Simulation summary

crystal & symmetry & system & method & result \\
\hline
L21 Ru2VSi & - & - & r2SCAN, with independent particles & imaginary refractive index k of the film at 365 nm 3.61; real part of the film's complex refractive index at 365 nm 4.09 \\
LaRh2AsP & P4/nmm & - & r²SCAN & intraband plasma frequency 3.42 eV; vF,rms 3.74 ×10⁵ m/s; ρλ 16.8 ×10⁻¹⁶ Ω m²; lowest plasma frequency ωp 2.25 eV; largest intraband plasma frequency 3.88 eV; product of bulk resistivity and mean free path (ρ0λ) along the optimal axis 13.3 ×10⁻¹⁶ Ω m² \\
CoIn2TeO8 & Cmmm & - & r2SCAN+U & Co-projected spin moment magnitude from a calculation with spin-orbit coupling 2.44 μB \\
Ti2VMo6 & C2/m & - & r²SCAN & single-crystal elastic constant C46 24.7 GPa \\
BaLuO6I & P312 & - & MACE-MPA-0 (machine-learned potential) & Hill-averaged shear modulus GH 33.28 GPa; Hill Young's modulus EH 86.46 GPa; elastic modulus C11 150.4 GPa; elastic modulus C12 76.35 GPa; elastic modulus C13 32.41 GPa; elastic modulus C33 95.46 GPa \\
La2Pd9Sb3 & Cmcm & - & r²SCAN & principal EFG component Vzz at the La site 4.94 ×10²¹ V/m²; ηQ(La) 0.28; La NQCC (absolute value) 24.6 MHz; highest NQR transition frequency for La 5.23 MHz \\
K2ScP2S7 & P-1 & - & r2SCAN+rVV10 & formation energy from the elements -1.1 eV/atom \\
TiRhCuGa & F-43m & on the lattice of TiRhCuSn & PBEsol & magnetic moment 0.0 μ_B/atom \\